1. trigonal Mo2FeTlO8 (space group P-3m1): r2SCAN+U conduction-band effective mass 3.20 mₑ
2. monoclinic TaTlOBr4 (space group C2): r2SCAN+rVV10 conduction-band effective mass 0.85 mₑ
3. SrCaSn2O6 (space group P4/mmm): SCAN+rVV10 conduction-band effective mass 0.23 mₑ
4. Al2ZrO5 (space group Cmcm): PBEsol+U conduction-band effective mass 1.45 mₑ
5. Nb2PS10 (space group P21212): r2SCAN+rVV10 conduction-band effective mass 1.90 mₑ
6. monoclinic K2PtC2O6 (space group C2/m): r2SCAN conduction-band effective mass 0.89 mₑ
7. tetragonal VMnMg14O16 (space group P4/mmm): r2SCAN+U conduction-band effective mass 0.37 mₑ
8. PbTi2SiO6 (space group Fm-3m), at 8 GPa: optB86b-vdW (remark: doubtful) conduction-band effective mass 0.62 mₑ
9. monoclinic TiTlNaO3 (space group C2/c): r2SCAN conduction-band effective mass 0.66 mₑ
10. trigonal ZnRhKH6 (space group P312): r2SCAN conduction-band effective mass 0.84 mₑ
11. (NH4)2Nd2(CO3)(C2O4)3·2H2O (space group P-1): r2SCAN+rVV10 conduction-band effective mass 11.00 mₑ
12. tetragonal Sr2Cs2PAs (space group P4mm): PBEsol conduction-band effective mass 0.23 mₑ
13. monoclinic TlKMg2Cs2Te4 (space group Cm), +4.5% shear strain between [100] and [010]: HSE06 conduction-band effective mass 0.42 mₑ
14. monoclinic C18H12 (space group C2/c), at 0.5 GPa: SCAN+rVV10 conduction-band effective mass 1.24 mₑ
15. monoclinic GaHCl2 (space group C2/c): r2SCAN+rVV10 conduction-band effective mass 1.50 mₑ
16. cubic AlTl2KF6 (space group Fm-3m): r2SCAN conduction-band effective mass 0.52 mₑ
17. CSe2 (space group Cmce), at 4 GPa: LDA conduction-band effective mass 0.43 mₑ
18. hexagonal Te2Se (space group P6_3mc), +3% uniaxial strain along [0001], other dimensions held: r2SCAN+rVV10 conduction-band effective mass 0.12 mₑ
19. tetragonal SnTiMnO6 (space group P4_2nm): r2SCAN+U conduction-band effective mass 1.20 mₑ
20. calcite-type indium orthoborate (space group R-3c), carriers: electrons: HSE06 with spin-orbit coupling where it matters, over all directions conduction-band effective mass 0.46 mₑ
21. monoclinic C14H10N4O6 (space group P2_1/c): r2SCAN+rVV10 conduction-band effective mass 2.50 mₑ
22. Kr (space group Fm-3m), at 8 GPa: r2SCAN+D3(BJ) conduction-band effective mass 0.34 mₑ; vs measured: Kr (solid, Fm-3m) at ambient pressure: electron mass = 0.5 m_e (from Wannier series of methyl iodide impurity, impurity absorption spectra)
23. GeTa3(PO4)6 (space group R3): r2SCAN conduction-band effective mass 3.30 mₑ
24. tetragonal Au2Ba5O8 (space group I4/mmm): r2SCAN conduction-band effective mass 0.60 mₑ
25. PbSbF5 (space group Cc): rev-vdW-DF2 conduction-band effective mass 1.33 mₑ
26. monoclinic TaYS4 (space group C2/c): r2SCAN+rVV10 conduction-band effective mass 1.00 mₑ
27. BaTa2O3(PO4)2 (space group R-3m): r2SCAN conduction-band effective mass 0.98 mₑ
28. rhombohedral Sr3VB3O9 (space group R-3): r2SCAN+U conduction-band effective mass 11.00 mₑ
29. tetragonal Ga2BeTe4 (space group I-4): HSE06 conduction-band effective mass 0.48 mₑ
30. ZnMnO(AsO4) (space group Pnma): r2SCAN+U conduction-band effective mass 1.20 mₑ
31. HfSiO4 (space group I41/amd), +1% uniaxial strain along [001], other dimensions held: HSE06 (remark: doubtful: two programs disagree under PBEsol) conduction-band effective mass 2.90 mₑ
32. C24H26N4O4 (space group P-1): r2SCAN+rVV10 conduction-band effective mass 16.00 mₑ